compound, symmetry, method, remark, result
Ir1 Ta3 Zr2, "P6_3/mmc, #194", r²SCAN+SOC, -, volume of the unit cell (12 atoms) 231.8 Å³
Co4 Sn5, "P4/mmm, #123", r2SCAN meta-GGA, -, cell volume V (Z = 1) 167.6 Å³
F6 O4 Sn1 Zr3, "Fm-3m, #225", DFT (PBEsol), -, cell volume (112 atoms) 1285 Å³
Ga1 Ge1 Na1, "P6_3/mmc, #194", DFT (PBEsol), -, unit cell volume (6 atoms) 138.6 Å³
ordered In0.2Ga0.4Al0.4P, "Imm2, #44", DFT-LDA, -, unit cell volume 416.4 Å³; number of atoms in the cell 20
Ge6 Hf4 Ni7, "Im-3m, #229", DFT (PBE), -, unit cell volume (Z = 2) 495.4 Å³
La1 Pd1 Si1 Sn2, "I4mm, #107", TM, -, conventional cell volume (Z = 2) 223.1 Å³
Ag1 La1 Mg1 Si2, "F222, #22", r2SCAN meta-GGA, -, cell volume V (20 atoms) 408.3 Å³; volume per atom 20.41 Å³
Be1 Cd1 Te2, "I-42d, #122", r²SCAN+rVV10, -, volume of the conventional unit cell 444.0 Å³; number of atoms in the cell 16; volume per atom 27.75 Å³
double perovskite Cs2NaScBr6, -, r2SCAN meta-GGA, -, volume of the conventional unit cell 1369 Å³; number of formula units Z 4
Tl2LaPuS4, P2/m, r²SCAN+rVV10, -, volume of the unit cell (Z = 1) 223.2 Å³; volume per atom 27.90 Å³
Fe5 Si2 Ti1, "P4/mmm, #123", r2SCAN meta-GGA, -, conventional cell volume 87.44 Å³; number of atoms in the cell 8; volume per atom 10.93 Å³
S4 Sn1 Zr1, "C2/m, #12", PBE+D3(BJ), -, volume of the conventional unit cell (Z = 2) 267.4 Å³; volume per atom 22.28 Å³
NiAs-type chromium antimonide, -, r2SCAN meta-GGA, -, unit cell volume (4 atoms) 84.53 Å³; volume per atom 21.13 Å³
CaNbVO6, Cm, HSE06 hybrid DFT, "doubtful: the cells may differ in a second way, such as a distortion that only some of them made, so their differences needn't come from the stated change", volume of the conventional unit cell (18 atoms) 234.2 Å³
A15 V3Ir, "Pm-3n, #223", MACE-MPA-0 (machine-learned potential), -, cell volume 107.4 Å³; number of atoms in the cell 8; volume per atom 13.43 Å³
Ni6Al5Ge, Cmmm, r2SCAN meta-GGA, -, unit-cell volume (24 atoms) 282.8 Å³
Ba1 P2 Ru2, "I4/mmm, #139", r2SCAN meta-GGA, -, cell volume V 199.3 Å³; number of atoms in the cell 10
Mo1 N1 Ta1, "P4/nmm, #129", MACE-MPA-0 (machine-learned potential), -, conventional cell volume (6 atoms) 73.50 Å³; volume per atom 12.25 Å³
Ga3 S4, "C2/m, #12", rev-vdW-DF2, -, unit cell volume 261.7 Å³; number of atoms in the cell 14
LiSc2NbO6, R3, r2SCAN meta-GGA, -, unit cell volume (hexagonal axes) 347.5 Å³; number of formula units Z 3
Ca1 Cr1 O8 P2, "C2/m, #12", r²SCAN+U, -, volume of the conventional unit cell 280.6 Å³; number of atoms in the cell 24; volume per atom 11.69 Å³
Hf3 N8 Si3, "P31c, #159", r2SCAN meta-GGA, -, unit-cell volume (28 atoms) 371.3 Å³; volume per atom 13.26 Å³
CdCuOS, P4/nmm, HSE06 hybrid DFT, doubtful: it relaxed to a cell whose proportions differ from the given one's by over 8%, cell volume V 143.0 Å³; number of formula units Z 2